ThMg2Si2 (space group P4/mmm) was studied in r2SCAN, where its energy given off on taking up solid Mg equals 0.00 eV per Mg atom and its mass that the first step takes up as Mg equals 0.0 %.
ScTi3N4 (space group Cmmm) was studied in r2SCAN, where its energy given off on taking up solid Mg equals 0.00 eV per Mg atom and its mass that the first step takes up as Mg equals 0.0 %.